Formula	Symmetry	Case	Method	DOS near E_F (about ±0.4 eV) [states/eV per atom]
Ta2NbC3	No. 164	neutral Nb(Ta), 24 atoms per supercell	PBE	0.324
TaMoCN	P3m1	-	LDA	0.319